Computed values

1. Tb2SiCl2 in P-3m1, trigonal, Cl_{i} defect, optimal growth conditions for forming the defect: r2SCAN+rVV10 with HSE06 band edges charge-state 0 formation energy (E_F at the VB maximum) 2.19 eV, charge-state -1 formation energy (E_F at the VB maximum) 2.22 eV
2. YNi2Al3 in P6/mmm, hexagonal: r2SCAN Ni–Al nearest-neighbor distance 2.47 Å, Y–Ni nearest-neighbor distance 2.81 Å